{"formula": "Ga2PSb", "sg": "R3m", "case": "uniaxially strained by -1.2% along [0001]", "xc": "PET-MAD-S 1.6 (machine-learned potential)", "V/N [Å³/atom]": 24}